Calculated properties

Within r2SCAN+rVV10, AlSbO₃ (space group R3̄) is found to have a heat capacity C_v at 50 K of 11.0 J/(mol K), a heat capacity C_v at 100 K of 30.0 J/(mol K), a heat capacity C_v at 200 K of 65.5 J/(mol K), a heat capacity C_v at 298 K of 88.0 J/(mol K), a heat capacity C_v at 600 K of 113.0 J/(mol K) and a heat capacity C_v at 1000 K of 120.0 J/(mol K).
Within r2SCAN+rVV10, SrLa₅Se₈ (space group I4̄) is found to have an energy above the ground-state hull of 5 meV per atom, an atomization energy per atom of 5.55 eV/atom, a D(E_F) of 0.60 per eV per atom, an unrenormalized Sommerfeld coefficient γ_0 of 20.0 mJ/(mol K²) and a mass per unit volume of 6.26 g cm⁻³.